Computed values

r²SCAN+rVV10 predicts that YB12 (space group Fm-3m) has a volume of the unit cell of 419.1 Å³ and a number of atoms in the cell of 52.
vdW-DF2 gives HgIn4As4Se (space group R3m) a unit cell volume (hexagonal axes) of 983.6 Å³ and a number of atoms in the cell of 30.
rev-vdW-DF2 predicts that KMoCl4 (space group C2) has a unit-cell volume of 607.9 Å³ and a number of formula units Z of 4.
SevenNet-0 (machine-learned potential) predicts that ordered Ba0.5Sr0.5TiO3 (space group P4/mmm) has a unit-cell volume (10 atoms) of 127.0 Å³.
LDA predicts that CsHF2 (space group I4/mcm) has a unit-cell volume (Z = 4) of 263.5 Å³.
HSE06 gives Cs2NaBi (space group P6_3/mmc) a unit cell volume of 389.2 Å³ and a number of formula units Z of 2.
r2SCAN predicts that Ba6Mg19Al4 (space group I4/mmm) has a unit cell volume of 1647 Å³ and a number of formula units Z of 2.
PBEsol predicts that MoGeSi (space group P4/mmm) has a conventional cell volume (6 atoms) of 84.22 Å³.